DFT results

Task: estimate the r2SCAN+rVV10 result for Ca3Bi2Se6 (R-3m).
Answer: cell volume V (hexagonal axes) 903.5 Å³ and number of atoms in the cell 33

Task: estimate the r2SCAN+rVV10 result for rhombohedral Sc2BiS (R-3m).
Answer: cell volume V (hexagonal axes, 12 atoms) 260.2 Å³